Task: estimate the r2SCAN+rVV10 result for a-(Sc₀.₅Y₀.₅)₂O₃ (remark: a learned potential made the glass).
Answer: phonon entropy Sph (T = 300 K) 2.36 k_B per atom and ZPE 63.5 meV atom⁻¹

Q: What does r2SCAN+rVV10 give for a-SiN₀.₈₅₂ (ρ = 2.725 g/cm³) (remark: a learned potential made the glass)?
A: The phonon entropy Sph (T = 300 K) is 1.47 k_B per atom and the ZPE is 97.8 meV atom⁻¹.

Task: estimate the r2SCAN+rVV10 result for amorphous Si43Y26Al24B7 oxide (remark: a learned potential made the glass).
Answer: phonon entropy Sph (T = 300 K) 1.88 k_B per atom and ZPE 92.4 meV atom⁻¹

Task: estimate the r2SCAN+rVV10 result for amorphous Si79B21 oxide (remark: a learned potential made the glass; the cells have voids).
Answer: phonon entropy Sph (T = 300 K) 1.66 k_B per atom and ZPE 110 meV atom⁻¹

Q: What does r2SCAN+rVV10 give for amorphous hafnium lanthanum aluminum tantalum oxide (Hf₀.₃₇La₀.₃₁Al₀.₂₅Ta₀.₀₇O₁.₇₅₅) (remark: a learned potential made the glass)?
A: The phonon entropy Sph (T = 300 K) is 2.49 k_B per atom and the ZPE is 67.9 meV atom⁻¹.

Task: estimate the r2SCAN+rVV10 result for a-Se-Ge (47 at.% Ge, balance Se) (remark: a learned potential made the glass).
Answer: phonon entropy Sph (T = 300 K) 4.82 k_B per atom and ZPE 26.5 meV atom⁻¹

Q: What does r2SCAN+rVV10 give for a-Si₃₈.₇O₂₉.₄N₃₁.₉ (remark: a learned potential made the glass)?
A: The phonon entropy Sph (T = 300 K) is 1.36 k_B per atom and the ZPE is 109 meV atom⁻¹.

Q: What does r2SCAN+rVV10 give for amorphous hafnium strontium aluminum barium oxide (Hf₀.₄₈Sr₀.₂₂Al₀.₂Ba₀.₁O₁.₅₈) (remark: a learned potential made the glass)?
A: The phonon entropy Sph (T = 300 K) is 2.63 k_B per atom and the ZPE is 65.6 meV atom⁻¹.

Task: estimate the r2SCAN+rVV10 result for amorphous hafnium aluminum oxide (Hf₀.₅₅Al₀.₄₅O₁.₇₇₅) (remark: a learned potential made the glass).
Answer: phonon entropy Sph (T = 300 K) 2.08 k_B per atom and ZPE 77.1 meV atom⁻¹

Task: estimate the r2SCAN+rVV10 result for a-Se-Ge-Ga-Te (25 at.% Ge, 19 at.% Ga and 10 at.% Te, balance Se) (remark: a learned potential made the glass).
Answer: phonon entropy Sph (T = 300 K) 4.82 k_B per atom and ZPE 26.2 meV atom⁻¹

Q: What does r2SCAN+rVV10 give for a-(Hf₀.₅₄Ti₀.₄₆)O₂ (remark: a learned potential made the glass)?
A: The phonon entropy Sph (T = 300 K) is 2.27 k_B per atom and the ZPE is 71.1 meV atom⁻¹.

Q: What does r2SCAN+rVV10 give for a-Se-Ge-Ga (40 at.% Ge and 11 at.% Ga, balance Se) (remark: a learned potential made the glass)?
A: The phonon entropy Sph (T = 300 K) is 4.71 k_B per atom and the ZPE is 27.0 meV atom⁻¹.

Q: What does r2SCAN+rVV10 give for amorphous Ta46Ti38Ge16 oxide (remark: a learned potential made the glass)?
A: The phonon entropy Sph (T = 300 K) is 2.26 k_B per atom and the ZPE is 74.5 meV atom⁻¹.

Task: estimate the r2SCAN+rVV10 result for a-IGZO (Ga:In:Zn = 50:43:7) (remark: a learned potential made the glass).
Answer: phonon entropy Sph (T = 300 K) 2.54 k_B per atom and ZPE 65.5 meV atom⁻¹

Task: estimate the r2SCAN+rVV10 result for amorphous silicon aluminum magnesium oxide (Si₀.₅₆Al₀.₃₆Mg₀.₀₈O₁.₇₄) (remark: a learned potential made the glass).
Answer: phonon entropy Sph (T = 300 K) 1.70 k_B per atom and ZPE 98.0 meV atom⁻¹

Task: estimate the r2SCAN+rVV10 result for a-Si-Zn-O (cation ratio Si:Zn = 83:17) (remark: a learned potential made the glass; the cells have voids).
Answer: phonon entropy Sph (T = 300 K) 1.86 k_B per atom and ZPE 99.1 meV atom⁻¹